Calculated properties

Ag1 Cu1 In2 S4 (I-42m), copper monovacancy; r2SCAN with HSE06 band edges; trap level Et − Ev (0/1-): 0.08 eV; trap depth Ec − Et (0/1-): 1.00 eV
ordered AlSb0.5As0.5 (I-42d), antimony-on-aluminum antisite defect; DD-RSH-CAM; trap level Et − Ev (2+/1+): 0.76 eV; trap depth Ec − Et (2+/1+): 1.15 eV
h-boron nitride (P6_3/mmc), magnesium dopant on a boron site next to a nitrogen monovacancy; r2SCAN meta-GGA; trap level Et − Ev (1+/0): 0.52 eV; trap level Et − Ev (0/1-): 3.72 eV; trap level Et − Ev (1-/2-): 4.86 eV
polar orthorhombic hafnia (Pca2_1), silicon dopant on a hafnium site; r2SCAN with HSE06 band edges (remark: further charges may be stable); trap level Et − Ev (0/1-): 4.74 eV; trap depth Ec − Et (0/1-): 1.34 eV; trap level Et − Ev (1-/2-): 4.99 eV; trap depth Ec − Et (1-/2-): 1.09 eV
InAlN2 (I-42d), N on Al's site; HSE06 hybrid DFT; trap level Et − Ev (2+/1+): 1.22 eV; trap depth Ec − Et (2+/1+): 1.32 eV; trap level Et − Ev (1+/0): 2.29 eV; trap depth Ec − Et (1+/0): 0.24 eV
Rb2MoO2F4 (Ama2), O vacancy; r2SCAN with HSE06 band edges (remark: further charges may be stable); trap level Et − Ev (2+/1+): 1.52 eV; trap depth Ec − Et (2+/1+): 3.59 eV; trap level Et − Ev (1+/0): 4.67 eV
ilmenite-type zinc metastannate, aluminum dopant on a zinc site; HSE06 hybrid DFT; trap level Et − Ev (1+/0): 3.34 eV; trap depth Ec − Et (1+/0): 0.02 eV
stannite-type Cu2HgSnTe4, aluminum dopant on a tin site; HSE06 hybrid DFT; trap level Et − Ev (0/1-): 0.03 eV; trap depth Ec − Et (0/1-): 0.36 eV
zircon-type hafnium silicate, neodymium dopant on a hafnium site; r2SCAN with HSE06 band edges (remark: further charges may be stable; 4f levels left out); trap level Et − Ev (0/1-): 0.83 eV; trap depth Ec − Et (0/1-): 6.42 eV
scandium aluminate perovskite, native scandium interstitial; r2SCAN with HSE06 band edges (remark: further charges may be stable); trap level Et − Ev (2+/1+): 4.58 eV; trap depth Ec − Et (2+/1+): 1.99 eV
Ag1 Al2 Cu1 O4 (P-6m2), erbium dopant on a silver site; r2SCAN with HSE06 band edges (remark: further charges may be stable; 4f levels left out); trap level Et − Ev (2+/1+): 1.10 eV; trap depth Ec − Et (2+/1+): 1.24 eV; trap level Et − Ev (1+/0): 1.60 eV; trap depth Ec − Et (1+/0): 0.74 eV
spinel ZnSc2O4, lithium dopant on a zinc site; r2SCAN with HSE06 band edges; trap level Et − Ev (0/1-): 0.44 eV; trap depth Ec − Et (0/1-): 4.44 eV
Te–O glass (33.3 at.% Te and 66.7 at.% O), nitrogen in an interstitial position, mean over sites; HSE06 hybrid DFT (remark: this method failed its lab check; a learned potential made the glass); trap level Et − Ev (1+/1-): 1.83 eV; trap depth Ec − Et (1+/1-): 2.09 eV; trap level Et − Ev (1-/3-): 1.90 eV; trap depth Ec − Et (1-/3-): 2.03 eV; trap level Et − Ev (0/3-): 1.89 eV; trap depth Ec − Et (0/3-): 2.04 eV
monocalcium aluminate (P2_1/m), aluminum-on-calcium antisite defect; DD-RSH-CAM; trap level Et − Ev (1+/0): 6.11 eV; trap depth Ec − Et (1+/0): 2.66 eV; trap level Et − Ev (0/1-): 6.46 eV; trap depth Ec − Et (0/1-): 2.31 eV; trap level Et − Ev (1-/2-): 7.90 eV; trap depth Ec − Et (1-/2-): 0.87 eV
rhombohedral lithium niobate (R3c), indium dopant on a lithium site; HSE06 hybrid DFT (remark: further charges may be stable); trap level Et − Ev (2+/1+): 4.33 eV; trap depth Ec − Et (2+/1+): 0.80 eV
Ge–O glass (33.3 at.% Ge and 66.7 at.% O), cobalt dopant on a germanium site, mean over sites; r2SCAN meta-GGA (remark: the same calculation in HSE06 failed its lab check; a learned potential made the glass); trap level Et − Ev (1+/0): 0.20 eV; trap level Et − Ev (0/1-): 2.23 eV; trap level Et − Ev (1-/2-): 4.04 eV